Calculations on NaLiTlCl3 (P21/m) with HSE06 hybrid DFT yield a theoretical minimum direct band gap of 5.08 eV, a theoretical E_g (with SOC) of 4.80 eV and a theoretical smallest direct gap including spin–orbit coupling (SOC) of 4.83 eV.

With r2SCAN+U, we obtain for O4TaTi (I41md) a maximum sphere-projected spin moment of 0.68 μ_B and a stabilization energy of the best altermagnetic state over the best competing magnetic state of -11 meV per magnetic atom.

Calculations on mackinawite (FeS) with r2SCAN+rVV10 yield an electron effective mass for density of states calculations of 2.7 mₑ, an effective conduction band density of states (300 K) of 1.1e+20 cm^-3, a separation between the lowest conduction band and the next one of the same spin of 0.29 eV, a hole effective mass of 1.8 mₑ, a hole density-of-states effective mass of 3.4 mₑ and an effective density of states at the valence band edge at room temperature of 1.5e+20 cm^-3.

Calculations on CNTi2 (P4/mmm) with r2SCAN meta-GGA yield an a-axis resistivity at room temperature of 16 μΩ cm and a c-axis resistivity at room temperature of 14 μΩ cm.

Calculations on C4Co3O12Sr (R3) with r2SCAN+U shifted to the HSE06 gap yield a n_o(589 nm) of 1.83 and a RI at 589 nm (along c) of 1.63.

Calculations on an AuCa5Zn4(110) slab (P4/mmm) (thickness t = 5.1 Å) with r2SCAN meta-GGA yield an average nearest-neighbor distance of 2.873 Å, a separation of the film's two opposite outermost atomic planes of 3.946 Å and a shortest interatomic distance d_min of 2.686 Å.

Calculations on In2O9Sc4 (P-3c1) with r2SCAN meta-GGA yield a shear modulus G of 79 GPa and an E of 208 GPa.

With r2SCAN+rVV10, for the best-conducting or the mean polarisation, we obtain for NdPrTe2 (R3m) (remark: above a zero of ε1 at 0.27 eV that is too damped to count) an energy of the first plasmon for the polarisation of highest conductivity or averaged over polarisations of 14.74 eV.

Calculations on BeH3P (C2) with r2SCAN+rVV10 shifted to the HSE06 gap yield a direct absorption edge (α = 1 μm⁻¹) of 4.92 eV, a theoretical E_onset − E_g of 0.81 eV, a direct absorption edge (α = 10 μm⁻¹) of 5.13 eV, a direct contribution to the absorption coefficient at 589 nm of 0.00 per μm and an ideal solar cell efficiency for a 0.5 μm thick absorber with direct absorption only of 0.0 %.

Calculations on a film of NbC(100) on CsAuCl3(001) with r2SCAN+rVV10 yield a minimum interfacial distance of 2.75 Å and a potential step due to the interface dipole of -0.38 eV.

Calculations on Co3Hf4Rh (R-3m) with r2SCAN meta-GGA yield a theoretical bandgap of 0.00 eV.

With r2SCAN meta-GGA, we obtain for Al4Ta11 (P2/m) a magnetization M of 0.00 μB per atom.

Calculations on MnAuZn4 (P6/mmm) with r2SCAN meta-GGA yield an absolute local spin moment on Mn including SOC of 3.88 μ_B.

With r2SCAN+rVV10, we obtain for LiRhI4 (C2/m) a b-axis hole mass m_h,b of 0.40 mₑ, a hole effective mass along a direction 27° from [101] of 1.2 mₑ and a hole effective mass along a direction 6° from [10−1] of 4.0 mₑ.

With r2SCAN meta-GGA, we obtain for Dy3Ga8Ir3 (Immm) an occupation n_4p per Ga atom of 2.2 and a Ga 4p-band center vs. E_F (occupied states) of -3.53 eV.

With PET-MAD-S 1.6 (machine-learned potential), we obtain for Al4As5BiIn2 (P3m1) an atomic volume of 26.2 Å³/atom.

With r2SCAN+rVV10, we obtain for Ag2AlSe4Te (P1) a CIELAB lightness L* of 65, an a* value of -4, a b* (CIELAB color) of -1 and a C*_ab of 4.

With r2SCAN0, we obtain for Ba2Hf7O16 (R-3) a formation enthalpy of -3.76 eV/atom.

Calculations on C11H17ClO2 (P-1) with HSE06 hybrid DFT yield a theoretical bandgap of 5.59 eV.

With HSE06+D3(BJ), we obtain for C3H3IO2 (Cmce) a m_e* of 1.82 mₑ.

With r2SCAN meta-GGA, we obtain for As2Mg3O8 (I-4) a pressure derivative of the band gap of 51.5 meV/GPa, a theoretical volume deformation potential of the band gap a_V of -5.94 eV, a theoretical direct band gap deformation potential ∂E_g,dir/∂ln V of -5.85 eV and an incompressibility K of 115 GPa.

With r2SCAN meta-GGA, we obtain for the point defect Cr_{Si} (9-fold site) in Nb5Si3 (Fmmm) (substituted fraction x = 1/12) a DOS within ~0.4 eV of E_F of 0.463 states/eV per atom.

Calculations on K2AlF5 (P4/mmm) with r2SCAN meta-GGA yield a frequency of the highest phonon mode of 703 cm⁻¹, a highest Γ-point LO phonon wavenumber of 702 cm⁻¹, an average phonon frequency ⟨ω⟩ of 277 cm⁻¹, a Θ_D from the first moment of the phonon DOS of 532 K, a maximum phonon gap of 14 cm⁻¹ and a zero-point energy of 51.5 meV/atom.

With r2SCAN meta-GGA, we obtain for Ca3Ga3Ge2 (Cmcm) an occupation n_4p per Ge atom of 3.4 and a Ge 4p-band center vs. E_F (occupied states) of -3.00 eV.

With HISS, we obtain for the point defect N_{O} (next to 2 Bi and 2 In) in BiIn2O5 (C2/c) (substituted fraction x = 1/20) (remark: doubtful: the average over energy may be far from the value at the Fermi level itself, and can even change the other way) a DOS within ~0.4 eV of E_F of 0.117 states/eV per atom.

Calculations on Ca2Zn (I4/mcm) with r2SCAN meta-GGA yield a R(450 nm) of 70 %, a R(550 nm) of 83 %, a R(633 nm) of 84 % and a R(650 nm) of 83 %.

With PET-OMat-S (machine-learned potential), we obtain for SrAg2PbGe (Imm2) (on the lattice of SrAg2GaGe) a wavenumber of the lowest-lying optical phonon at the Brillouin zone centre (negative if imaginary) of 52.28 cm⁻¹.

Calculations on EuLiPS4 (I41/acd) with HSE06 hybrid DFT yield a high-frequency dielectric constant of 4.14, an optical index n of 2.04, a birefringence magnitude of 0.023, a reflectance in the transparent region below the gap of 0.116 and an electronic polarizability α_e of 19.9 Å³ per formula unit.

Calculations on an AgCsMoS4(120) slab (P4/n) with r2SCAN+rVV10 yield a surface energy of 0.26 J m⁻².

Calculations on Al6Cu6Hf (Immm) with r2SCAN meta-GGA yield an elastic constant C11 of 234 GPa, an elastic constant C12 of 70.1 GPa, an elastic constant C13 of 91.1 GPa, an elastic constant C22 of 298 GPa, an elastic constant C23 of 59.5 GPa and an elastic constant C33 of 270 GPa.

With HSE06 hybrid DFT, we obtain for the point defect Al_{Be} in As4Be2GeSn (I-4) (Wyckoff site 2c, atomic coordinates 0, 0.5, 0.25) (remark: further charges may be stable) a (0/+1) thermodynamic transition level above the valence band edge of 1.28 eV and a (0/+1) thermodynamic transition level below the conduction band edge of 0.03 eV.

Calculations on BeMn6Nb4Zn (P-3m1) (double counting: fixed, bands: pbesol, kelvin: 600) with PBEsol+DMFT at 600 K with a fixed double counting yield a smaller of the magnetic-ion shares of the valence and conduction band edge states in DMFT, taken as 0 when no gap exists or a wide band sets it of 0.00 %.